{"formula": "BaP3", "sg": "P21/c", "xc": "r2SCAN+rVV10", "elastic constant (C46) [GPa]": 4.2}
{"formula": "NbMnAs", "sg": "No. 189", "xc": "r2SCAN", "elastic constant (C11) [GPa]": 240, "elastic constant (C12) [GPa]": 94.2, "elastic constant (C13) [GPa]": 110, "elastic constant (C33) [GPa]": 242, "elastic constant (C44) [GPa]": 100}
{"formula": "MgCdGe2As4", "sg": "No. 82", "xc": "r2SCAN+rVV10 and r2SCAN", "elastic constant (C16) [GPa]": -1.0}
{"formula": "C7H6ClNS", "sg": "No. 2", "xc": "r2SCAN+rVV10", "elastic constant (C11) [GPa]": 16.2, "elastic constant (C12) [GPa]": 6.9, "elastic constant (C13) [GPa]": 7.7, "elastic constant (C22) [GPa]": 25.6, "elastic constant (C23) [GPa]": 5.9, "elastic constant (C33) [GPa]": 42.7}
{"formula": "Sr3Cr2TiO9", "sg": "C2", "xc": "r2SCAN+U", "elastic constant (C44) [GPa]": 117, "elastic constant (C55) [GPa]": 115, "elastic constant (C66) [GPa]": 122, "elastic constant (C15) [GPa]": -3.3, "elastic constant (C25) [GPa]": 6.4, "elastic constant (C35) [GPa]": 2.0}
{"formula": "barium orthoborate (Ba3(BO3)2)", "sg": "No. 58", "xc": "r2SCAN", "elastic constant (C44) [GPa]": 5.6, "elastic constant (C55) [GPa]": 27.2, "elastic constant (C66) [GPa]": 30.0}
{"formula": "MgPd4Zn5", "sg": "No. 123", "xc": "r2SCAN", "remark": "elastically unstable", "elastic constant (C11) [GPa]": 134, "elastic constant (C12) [GPa]": 140, "elastic constant (C13) [GPa]": 97.7, "elastic constant (C33) [GPa]": 141, "elastic constant (C44) [GPa]": 77.8, "elastic constant (C66) [GPa]": 80.9}
{"formula": "FeIrO5", "sg": "P-1", "xc": "r2SCAN+U", "elastic constant (C11) [GPa]": 176, "elastic constant (C12) [GPa]": 54.3, "elastic constant (C13) [GPa]": 49.1, "elastic constant (C22) [GPa]": 168, "elastic constant (C23) [GPa]": 56.3, "elastic constant (C33) [GPa]": 217}
{"formula": "beta-ditin pyrophosphate", "xc": "r2SCAN", "elastic constant (C45) [GPa]": -5.2, "elastic constant (C46) [GPa]": -1.7, "elastic constant (C56) [GPa]": -1.3}
{"formula": "Y5Si4", "sg": "No. 14", "xc": "r2SCAN", "elastic constant (C46) [GPa]": 0.0}
{"formula": "Mg7Al3", "sg": "C2/m", "xc": "r2SCAN", "elastic constant (C11) [GPa]": 90.9, "elastic constant (C12) [GPa]": 33.2, "elastic constant (C13) [GPa]": 28.3, "elastic constant (C22) [GPa]": 82.7, "elastic constant (C23) [GPa]": 35.5, "elastic constant (C33) [GPa]": 86.1}
{"formula": "Ti4NiZn5", "sg": "No. 123", "xc": "r2SCAN", "elastic constant (C11) [GPa]": 187, "elastic constant (C12) [GPa]": 68.1, "elastic constant (C13) [GPa]": 109, "elastic constant (C33) [GPa]": 154, "elastic constant (C44) [GPa]": 113, "elastic constant (C66) [GPa]": 60.5}
{"formula": "La5GeSe4", "sg": "No. 87", "xc": "r2SCAN+rVV10", "elastic constant (C16) [GPa]": 26.2}
{"formula": "Co3FeS8", "sg": "No. 148", "xc": "r2SCAN", "elastic constant (C11) [GPa]": 231, "elastic constant (C12) [GPa]": 69.5, "elastic constant (C13) [GPa]": 71.9, "elastic constant (C33) [GPa]": 225, "elastic constant (C44) [GPa]": 83.3, "elastic constant (C14) [GPa]": -2.3}
{"formula": "Cu2MgSiSe2S2", "sg": "No. 42", "xc": "r2SCAN", "elastic constant (C11) [GPa]": 122, "elastic constant (C12) [GPa]": 43.0, "elastic constant (C13) [GPa]": 62.5, "elastic constant (C22) [GPa]": 123, "elastic constant (C23) [GPa]": 55.7, "elastic constant (C33) [GPa]": 91.4}
{"formula": "SrGa3Al", "sg": "No. 107", "xc": "r2SCAN", "elastic constant (C11) [GPa]": 85.9, "elastic constant (C12) [GPa]": 45.6, "elastic constant (C13) [GPa]": 33.8, "elastic constant (C33) [GPa]": 121, "elastic constant (C44) [GPa]": 23.5, "elastic constant (C66) [GPa]": 33.7}
{"formula": "Rb3LaAc2O6", "sg": "No. 12", "xc": "r2SCAN", "elastic constant (C11) [GPa]": 146, "elastic constant (C12) [GPa]": 53.0, "elastic constant (C13) [GPa]": 30.9, "elastic constant (C22) [GPa]": 146, "elastic constant (C23) [GPa]": 30.9, "elastic constant (C33) [GPa]": 89.8}
{"formula": "Sr2Mg2As3", "sg": "C2/m", "xc": "r2SCAN+rVV10", "elastic constant (C46) [GPa]": -1.1}
{"formula": "Mn5Co6Ga", "sg": "No. 65", "xc": "r2SCAN", "elastic constant (C11) [GPa]": 391, "elastic constant (C12) [GPa]": 67.7, "elastic constant (C13) [GPa]": 154, "elastic constant (C22) [GPa]": 388, "elastic constant (C23) [GPa]": 143, "elastic constant (C33) [GPa]": 306}
{"formula": "C10H7N3O5Zn", "sg": "Cc", "xc": "r2SCAN+rVV10", "elastic constant (C46) [GPa]": -1.3}
{"formula": "MnMoF6", "sg": "P-1", "xc": "r2SCAN+U", "elastic constant (C45) [GPa]": 0.0, "elastic constant (C46) [GPa]": 3.1, "elastic constant (C56) [GPa]": -17.1}
{"formula": "Cd(NO3)2·4H2O", "sg": "Fdd2", "xc": "r2SCAN+rVV10", "elastic constant (C11) [GPa]": 37.3, "elastic constant (C12) [GPa]": 24.4, "elastic constant (C13) [GPa]": 17.8, "elastic constant (C22) [GPa]": 59.6, "elastic constant (C23) [GPa]": 19.5, "elastic constant (C33) [GPa]": 37.0}
{"formula": "diboron trioxide (B2O3)", "sg": "No. 19", "xc": "r2SCAN", "elastic constant (C44) [GPa]": 187, "elastic constant (C55) [GPa]": 165, "elastic constant (C66) [GPa]": 128}
{"formula": "Mg7Al22O40", "sg": "No. 8", "xc": "r2SCAN", "elastic constant (C11) [GPa]": 373, "elastic constant (C12) [GPa]": 128, "elastic constant (C13) [GPa]": 97.8, "elastic constant (C22) [GPa]": 395, "elastic constant (C23) [GPa]": 97.8, "elastic constant (C33) [GPa]": 416}
{"formula": "potassium trithiotellurite (K2TeS3)", "sg": "No. 14", "xc": "r2SCAN+rVV10", "elastic constant (C11) [GPa]": 36.8, "elastic constant (C12) [GPa]": 4.2, "elastic constant (C13) [GPa]": 6.7, "elastic constant (C22) [GPa]": 22.4, "elastic constant (C23) [GPa]": 14.7, "elastic constant (C33) [GPa]": 30.7}
{"formula": "Ba2Ni2Al", "sg": "No. 15", "xc": "r2SCAN", "elastic constant (C11) [GPa]": 33.0, "elastic constant (C12) [GPa]": 19.6, "elastic constant (C13) [GPa]": 18.5, "elastic constant (C22) [GPa]": 50.0, "elastic constant (C23) [GPa]": 27.1, "elastic constant (C33) [GPa]": 55.0}
{"formula": "marcasite-type ruthenium diphosphide", "sg": "No. 58", "xc": "r2SCAN", "elastic constant (C44) [GPa]": 103, "elastic constant (C55) [GPa]": 197, "elastic constant (C66) [GPa]": 177}
{"formula": "VCoPd", "sg": "C2/m", "xc": "r2SCAN", "elastic constant (C11) [GPa]": 336, "elastic constant (C12) [GPa]": 153, "elastic constant (C13) [GPa]": 152, "elastic constant (C22) [GPa]": 245, "elastic constant (C23) [GPa]": 182, "elastic constant (C33) [GPa]": 295}
{"formula": "Mo4Cr", "sg": "No. 87", "xc": "r2SCAN", "elastic constant (C16) [GPa]": -33.2}
{"formula": "Zr4Co4Ge7", "sg": "No. 139", "xc": "r2SCAN", "elastic constant (C11) [GPa]": 320, "elastic constant (C12) [GPa]": 101, "elastic constant (C13) [GPa]": 73.4, "elastic constant (C44) [GPa]": 87.5, "elastic constant (C66) [GPa]": 114}
{"formula": "NaSnS2", "sg": "R-3m", "xc": "r2SCAN", "elastic constant (C11) [GPa]": 84.5, "elastic constant (C12) [GPa]": 34.3, "elastic constant (C13) [GPa]": 27.5, "elastic constant (C33) [GPa]": 73.5, "elastic constant (C44) [GPa]": 30.3, "elastic constant (C14) [GPa]": 8.7}
{"formula": "CuSeF", "sg": "C2/m", "xc": "r2SCAN+rVV10", "elastic constant (C11) [GPa]": 63.5, "elastic constant (C12) [GPa]": 27.4, "elastic constant (C13) [GPa]": 31.9, "elastic constant (C22) [GPa]": 97.6, "elastic constant (C23) [GPa]": 24.4, "elastic constant (C33) [GPa]": 42.8}